Computed values

We ran r2SCAN on Cu2SnBr5 [I4/m, #87] and found that its magnetic moment per formula unit is 0.00 μB.
We ran r2SCAN+rVV10 on KCu2PdBr8 [P-1, #2] and found that its net magnetic moment is 0.00 μB/formula unit.
When Pd5Ag2Si3 [P1, #1] is calculated with r2SCAN, the magnetic moment is 0.00 μB per formula unit.
We ran r2SCAN+rVV10 on RbKCo2Se4 [C2] and found that its net magnetic moment is 0.00 μB/formula unit.
When La2ZnNiS6 [P21] is calculated with r2SCAN+rVV10, the net magnetic moment is 0.00 μB/formula unit.
We ran r2SCAN+U on ZnV2O4 [I41/a] and found that its magnetic moment is 0.00 μB per formula unit.
When RbSc(SO4)2 [C2/m, #12] is calculated with r2SCAN+rVV10, the total spin moment is 0.00 μB/formula unit.
We ran r2SCAN on Cs2VW5O18 [Cmmm] (remark: another spin order may be lower) and found that its total moment μ_tot is 0.83 μB per formula unit.
We ran r2SCAN+rVV10 on NiPSe [Pbcn, #60] and found that its total magnetic moment per formula unit is 0.00 μB.
When Mn4AgC2As [P-6m2, #187] is calculated with HISS (remark: another spin order may be lower), the total magnetic moment is 15.94 μB/formula unit.
When hexagonal Ni3In is calculated with WC (remark: other calculations of this phase find no net moment), the total magnetic moment is 0.51 μB/formula unit.
We ran rev-vdW-DF2 on LiBaN [R-3m, #166] and found that its total magnetic moment is 0.00 μB per formula unit.
We ran r2SCAN+U on Li2NiAlO4 [C2/c, #15] and found that its magnetic moment is 0.00 μB/formula unit.
When PtSiS [P21/c] is calculated with r2SCAN, the magnetic moment is 0.00 μB/formula unit.
When AgMnCl3 [R32, #155] is calculated with r2SCAN+rVV10, the net moment is 0.00 μB/formula unit.
When Sr2FeSnO6 [Fm-3m] is calculated with r2SCAN+U, the magnetic moment is 4.0 μB/formula unit.
When Ag2SnF7 [C2/c, #15] is calculated with r2SCAN, the magnetic moment is 1.0 μB per formula unit.
We ran r2SCAN on Y7B [P2_1, #4] and found that its total spin moment per formula unit is 4.01 μB.
We ran r2SCAN on Zr3Co34Ga33 [P4/m, #83] and found that its total spin moment is 0.00 μB/formula unit.
We ran r2SCAN on Fe3Co5Pt8 [Amm2, #38] (remark: another spin order may be lower) and found that its total magnetic moment is 22.67 μB per formula unit.
When LuNi4P2 [P4_2/mnm, #136] is calculated with r2SCAN, the total spin moment is 0.00 μB/formula unit.
We ran PBE on La4O4SeS [C2/c, #15] and found that its total spin moment per formula unit is 0.00 μB.
When A15 V3Ga [Pm-3n] is calculated with PBE (remark: doubtful; other calculations of this phase find no net moment), the total spin moment is 0.66 μB per formula unit.
When NaErP2S6 [P-31c] is calculated with r2SCAN+rVV10 (remark: 4f moments left out), the net moment is 0.00 μB/formula unit.
When AgMn2FeSe4 [I-42m, #121] is calculated with r2SCAN, the net magnetic moment is 5.00 μB per formula unit.
When Ti2CP [P63/mmc] is calculated with r2SCAN, the total magnetic moment is 0.00 μB per formula unit.
We ran r2SCAN on AlIr2O6 [P321, #150] (remark: the magnetic order is undecided) and found that its magnetic moment is 1.61 μB per formula unit.
When CsNaS3 [Cmc2_1, #36] is calculated with r2SCAN+rVV10, the magnetic moment per formula unit is 0.00 μB.
When TaMn3Zn4 [Cmmm, #65] is calculated with PBEsol (remark: another spin order may be lower), the total magnetic moment is 7.74 μB/formula unit.
When MgZnO2 [R-3m, #166] is calculated with r2SCAN+rVV10, the net moment is 0.00 μB/formula unit.
We ran r2SCAN on CaY3Ru [P21/m] and found that its magnetic moment per formula unit is 0.32 μB.
We ran GAM on CoNiAl2 [Fm-3m, #225] and found that its total moment μ_tot is 0.88 μB per formula unit.